Simulation summary

Al6C3N2 (R-3m)
functional: DFT-r2SCAN
mean linear thermal expansion (200 K): 3.0 ppm/K
mean linear thermal expansion (300 K): 4.7 ppm/K
mean linear thermal expansion (400 K): 5.6 ppm/K
mean linear thermal expansion (500 K): 6.2 ppm/K
mean linear thermal expansion (700 K): 6.8 ppm/K
mean linear thermal expansion (1000 K): 7.1 ppm/K

CaNb$_3$O$_6$ (Immm)
functional: DFT-r2SCAN
mean linear thermal expansion (1000 K): 8.1 ppm/K
mean linear thermal expansion (1300 K): 8.1 ppm/K

tetragonal WSi2 (I4/mmm)
functional: DFT-r2SCAN
mean linear thermal expansion (100 K): 2.6 ppm/K
mean linear thermal expansion (200 K): 5.3 ppm/K
mean linear thermal expansion (300 K): 6.4 ppm/K
mean linear thermal expansion (400 K): 6.8 ppm/K
mean linear thermal expansion (500 K): 7.1 ppm/K
mean linear thermal expansion (700 K): 7.3 ppm/K
lab value: linear thermal expansion coefficient 8.41 10⁻⁶/K (298 K)

4H-ZnS (P63mc)
functional: DFT-r2SCAN
mean linear thermal expansion (100 K): 2.4 ppm/K
mean linear thermal expansion (200 K): 6.0 ppm/K
mean linear thermal expansion (300 K): 7.2 ppm/K
mean linear thermal expansion (400 K): 7.8 ppm/K
mean linear thermal expansion (500 K): 8.0 ppm/K
mean linear thermal expansion (700 K): 8.3 ppm/K
lab value: ZnS (phase not stated): linear thermal expansion coefficient 6.5 10⁻⁶/K

HfMo2 (Fd-3m)
functional: DFT-r2SCAN
mean linear thermal expansion (1000 K): 5.4 ppm/K
mean linear thermal expansion (1300 K): 5.4 ppm/K

t-zirconium dioxide
functional: DFT-r2SCAN
mean linear thermal expansion (1000 K): 12.4 ppm/K

GeSi$_7$O$_{16}$ (P3$_1$21)
functional: DFT-r2SCAN
mean linear thermal expansion (200 K): 5.5 ppm/K
mean linear thermal expansion (300 K): 7.0 ppm/K
mean linear thermal expansion (400 K): 8.0 ppm/K
mean linear thermal expansion (500 K): 8.6 ppm/K
mean linear thermal expansion (700 K): 9.2 ppm/K
mean linear thermal expansion (1000 K): 9.6 ppm/K

full-Heusler Co$_2$MnAl
functional: DFT-r2SCAN
mean linear thermal expansion (1000 K): 13.2 ppm/K
mean linear thermal expansion (1300 K): 13.8 ppm/K

thiospinel CuIr$_2$S$_4$ (Fd-3m)
functional: DFT-r2SCAN
mean linear thermal expansion (1000 K): 9.1 ppm/K
mean linear thermal expansion (1300 K): 9.4 ppm/K

Nb$_{10}$Si$_6$C (P-31m)
functional: DFT-r2SCAN
mean linear thermal expansion (1000 K): 7.2 ppm/K
mean linear thermal expansion (1300 K): 7.3 ppm/K

calcium scandate (CaSc$_2$O$_4$) (Pnma)
functional: DFT-r2SCAN
mean linear thermal expansion (100 K): 4.0 ppm/K
mean linear thermal expansion (200 K): 8.2 ppm/K
mean linear thermal expansion (300 K): 10.1 ppm/K
mean linear thermal expansion (400 K): 10.9 ppm/K
mean linear thermal expansion (500 K): 11.4 ppm/K
mean linear thermal expansion (700 K): 11.8 ppm/K

LiNbO3-type magnesium metatitanate
functional: DFT-r2SCAN
mean linear thermal expansion (1000 K): 10.0 ppm/K
mean linear thermal expansion (1300 K): 10.1 ppm/K